Ba5Sb3F (space group I4/mcm, no. 140), at 300 K by r2SCAN+rVV10 → phonon thermal conductivity along the a axis 0.51 W/m·K, κ_L,b 0.51 W/m·K, c-axis phonon thermal conductivity k_ph 0.45 W/m·K
La4AgAl (space group P21/m, no. 11) by r²SCAN → ε_2 at 0.5 eV excluding the intraband (Drude) term 77, ε_2 at 0.75 eV excluding the intraband (Drude) term 54, ε_2 at 1 eV excluding the intraband (Drude) term 44, ε_2 at 1.25 eV excluding the intraband (Drude) term 37, ε_2 at 1.5 eV excluding the intraband (Drude) term 30, ε_2 at 2 eV excluding the intraband (Drude) term 22
Sr4GeP4 (space group P-43n, no. 218) by r2SCAN+rVV10 → elastic constant C11 104 GPa, elastic constant C12 27.4 GPa, elastic constant C44 29.5 GPa
BaTl2Se2O8 (space group R-3m, no. 166) by LAK (remark: doubtful: it includes the strain energy of another functional's geometry) → formation energy -1.47 eV per atom
LaCoSn2 (space group Pnma, no. 62) by r²SCAN → formation energy -0.49 eV per atom
LiIn (space group Fd-3m, no. 227) by r²SCAN → ε_2 at 3 eV excluding the intraband (Drude) term 25, ε_2 at 5 eV excluding the intraband (Drude) term 2.4
Ca2CoGa4Ge2 (space group I4/mmm, no. 139) by r²SCAN → Ca-site V_zz 0.82 ×10²¹ V/m², electric field gradient asymmetry η at the calcium nucleus 0.00, magnitude of C_Q(Ca) 0.813 MHz, highest ν_NQR(Ca) 0.174 MHz, Co-site V_zz -0.60 ×10²¹ V/m², electric field gradient asymmetry η at the cobalt nucleus 0.00
Cr2ZrGeSe6 (space group Fdd2, no. 43) by r²SCAN → formation energy -0.89 eV per atom
SiTe (silicon monotelluride) (space group Cmc21, no. 36), carriers: electrons, per-atom: 0.02 by r²SCAN → SC transition temperature (r2SCAN, electron-doped, 0.02 e⁻/atom) 0.6 K, T_c (anisotropic, r2SCAN, 0.02 e⁻/atom doping) 0.7 K, e-ph coupling parameter for 0.02 excess electrons per atom using the r²SCAN functional 0.43, logarithmic average phonon frequency ω_log at a doping of 0.02 electrons per atom in r2SCAN 8.6 meV
MnNi2Ga (space group Fm-3m, no. 225) by PET-OMat-S (machine-learned potential) → wavenumber of the lowest-lying optical phonon at the Brillouin zone centre (negative if imaginary) 159.4 cm^-1
BaZn2 (space group C2/c) by r²SCAN → mean Bader charge on barium atoms 1.09 e, mean Bader charge on zinc atoms -0.55 e
KCdAs (space group Pnma, no. 62) by G0W0 with spin-orbit coupling → calculated VBM–CBM gap 0.28 eV
K23Tl(CN2)12 (space group Cm) by HSE06 → calculated VBM–CBM gap 4.28 eV
LiV2N3 (space group Cmcm) by PBEsol → modulus of rigidity (G) 67 GPa, Young modulus 177 GPa
NiNb2O6 (nickel(II) niobate) (space group P42/mnm, no. 136), (1 1 0) face by r2SCAN+U → VBM depth below vacuum 7.00 eV
InGaAl3P5 (space group Imm2, no. 44), -1% biaxial strain in the (001) plane by r²SCAN → longest P bond length in the first coordination shell 2.516 Å, out-of-plane strain normal to (001) 0.973 %
Hg2TeF5 (space group C2, no. 5), wavelength: 326, thickness: 10 by r2SCAN, for the best-conducting or the mean polarisation → lowest plasmon energy (best-conducting or mean polarization) 1.99 eV, photon energy at which the imaginary part of the interband dielectric function reaches 1 (highest-conductivity polarization or polarization average) 3.52 eV
Sc2Rh5SnGe2 (space group P4/mbm, no. 127) by r²SCAN → unscreened Drude ħω_p 3.81 eV, lowest unscreened intraband plasma energy over electric-field directions 1.91 eV, lowest volume plasmon energy E_p 18.31 eV, solar absorptivity of the opaque material 45 %, visible light transmittance of a 10 nm film 25 %, hyperbolic window width 0.00 eV
BeAlSiO4(OH) (space group P21/c) by r2SCAN0 → compression modulus 166 GPa; vs lab value: bulk modulus = 159 GPa (euclase, single crystal, isothermal, pressure derivative assumed 4, static compression)
CaBi2Se4 (space group R-3m) by HSE06 → calculated E_g^dir 1.50 eV
La4YSi2B8 (space group P4/mbm, no. 127) by r²SCAN → compression modulus 109 GPa
SrLa2WO7 (space group P21/c, no. 14), n-type carriers by HSE06 + spin-orbit coupling (remark: The electrons are so heavy that they may hop rather than move in bands, which the calculation assumes) → S (900 K, doping 1e+18 cm⁻³) -812 μV/K, S (900 K, doping 1e+19 cm⁻³) -614 μV/K, S (900 K, doping 1e+20 cm⁻³) -415 μV/K, S (900 K, doping 1e+21 cm⁻³) -218 μV/K
C18H10Br2N2O2S (space group C2/c, no. 15) by r2SCAN+rVV10 → energy offset between the first and second valence bands 0.00 eV
Sc5Co2Al4 (space group Pbam, no. 55) by r²SCAN (remark: metallic, and in good metals electrons carry most of the heat) → K/G 1.47, speed of sound (longitudinal) 6.69 km/s, transverse sound velocity 3.99 km/s, average elastic wave velocity v_m 4.42 km/s, Debye characteristic temperature 505 K, minimum lattice thermal conductivity 1.2 W/m·K